Simulation summary

compound; symmetry; theory; result
SrAg2Ge2; I4/mmm, No. 139; DFT (r2SCAN); "field gradient Vzz (Ge) 2.88 ×10²¹ V/m²; field gradient's asymmetry (Ge) 0.00; quadrupole coupling size (Ge) 13.6 MHz; highest NQR line (Ge) 2.27 MHz"
Sr3LaAl3TaO12; Cmmm, No. 65; DFT (r2SCAN); "field gradient Vzz (La) -4.81 ×10²¹ V/m²; field gradient's asymmetry (La) 0.72; quadrupole coupling size (La) 24.0 MHz; highest NQR line (La) 4.85 MHz; field gradient Vzz (Ta) 5.74 ×10²¹ V/m²; field gradient's asymmetry (Ta) 0.61"